Computed values

Q: What does r2SCAN meta-GGA give for the Tc-Fe compound Tc3Fe in P63/mmc, #194?
A: The conventional cell volume is 108.2 Å³ and the number of atoms in the cell is 8.

Task: estimate the DFT (PBEsol) result for Ga2AlAsTe3 in Cm.
Answer: unit cell volume (Z = 2) 393.3 Å³ and volume per atom 28.09 Å³

Task: estimate the r2SCAN meta-GGA result for Sn2Pb7Si (tin lead silicide) in Cm, #8.
Answer: volume of the unit cell 760.8 Å³ and number of formula units Z 2

Q: What does DFT (PBEsol) give for LiNa2CuSe2 (lithium sodium copper selenide) in P-6m2, #187?
A: The volume of the unit cell is 117.6 Å³ and the number of formula units Z is 1.

Task: estimate the r2SCAN+rVV10 result for SnCdTe2 (tin cadmium telluride) in P3m1, #156.
Answer: volume of the unit cell 294.3 Å³ and number of formula units Z 2

Q: What does BEEF-vdW give for Na3Ag2AuCl6 (sodium silver gold chloride) in C2/m, #12?
A: The unit cell volume (24 atoms) is 710.0 Å³ and the volume per atom is 29.58 Å³.

Q: What does HSE06 hybrid DFT give for the Ca-Mg-Au-Zn compound CaMgAu2Zn in F222, #22?
A: The unit cell volume (Z = 4) is 427.8 Å³.

Task: estimate the DFT (PBEsol) result for Heusler Ni2MnSb in Fm-3m, #225.
Answer: volume of the conventional unit cell (Z = 4) 212.7 Å³

Task: estimate the PET-MAD-S 1.6 (machine-learned potential) result for ZnSnBr6 (zinc tin bromide) in R-3, #148.
Answer: volume of the unit cell (hexagonal axes, Z = 3) 667.4 Å³

Task: estimate the r2SCAN+rVV10 result for CdAlBS4 in I-4, #82.
Answer: unit cell volume 283.5 Å³ and number of formula units Z 2

Task: estimate the HSE06 hybrid DFT result for Pb4Ge2S3Se3 in C2/m, #12.
Answer: unit cell volume (24 atoms) 627.2 Å³

Q: What does r2SCAN meta-GGA give for the Zr-Rh-Au compound Zr2RhAu in Amm2, #38?
A: The cell volume (Z = 2) is 154.2 Å³.

Q: What does r2SCAN meta-GGA give for Fe3B4 (iron boride) in Immm, #71?
A: The unit cell volume is 108.4 Å³ and the number of formula units Z is 2.

Q: What does DFT (PBEsol) give for SrZn2SnGe (strontium zinc tin germanide) in I4mm, #107?
A: The volume of the conventional unit cell is 219.6 Å³ and the number of atoms in the cell is 10.

Q: What does DFT (PBE) give for the Eu-Au compound EuAu in Pm-3m, #221?
A: The unit-cell volume (2 atoms) is 52.32 Å³.

Q: What does DFT (PBE) give for the Pt-Sn compound Pt4Sn in Cmmm, #65?
A: The conventional cell volume (40 atoms) is 660.8 Å³ and the volume per atom is 16.52 Å³.

Task: estimate the r2SCAN meta-GGA result for LiRh2Si (lithium rhodium silicide) in Fm-3m, #225.
Answer: cell volume V (Z = 4) 189.4 Å³

Task: estimate the r2SCANh result for CuPdF4 (copper palladium fluoride) in P21, #4.
Answer: cell volume V (12 atoms) 150.0 Å³ and volume per atom 12.50 Å³

Q: What does rev-vdW-DF2 give for HgSnSeTe in P-6m2, #187?
A: The unit cell volume is 286.9 Å³ and the number of atoms in the cell is 8.

Task: estimate the r2SCAN meta-GGA result for SrMg2Sb2 (strontium magnesium antimonide) in P-3m1, #164.
Answer: volume of the unit cell (Z = 1) 152.1 Å³

Q: What does PET-OMat-S (machine-learned potential) give for Ag2Mg2In2TeSe5 in P1, #1?
A: The cell volume V is 352.7 Å³, the number of formula units Z is 1 and the volume per atom is 29.39 Å³.

Task: estimate the PET-MAD-S 1.6+D3(BJ) (machine-learned potential) result for TaNbO5 (tantalum niobium oxide) in Pm, #6.
Answer: conventional cell volume 96.10 Å³ and number of formula units Z 1

Q: What does DFT (PBEsol) give for Sc2ZnGeO6 in R-3, #148?
A: The cell volume (hexagonal axes, 30 atoms) is 323.3 Å³.

Task: estimate the DFT (PBEsol) result for La2YScO6 (lanthanum yttrium scandium oxide) in P1, #1.
Answer: cell volume V (Z = 2) 307.0 Å³